Calculated properties

Task: estimate the PBEsol result for In$_5$BP$_6$ (space group No. 12).
Answer: conventional cell volume (Z = 2) 460.8 Å³

Q: What does PBEsol give for CoCuAl3 (space group P3m1)?
A: The conventional cell volume is 69.19 Å³ and the number of formula units Z is 1.

Q: What does r2SCAN give for OsC$_2$ (space group No. 59) (remark: doubtful)?
A: The volume of the unit cell (Z = 2) is 67.48 Å³.

Q: What does r2SCAN give for RbPt$_4$Si$_4$ (space group No. 87)?
A: The unit cell volume is 330.8 Å³, the number of atoms in the cell is 18 and the volume per atom is 18.38 Å³.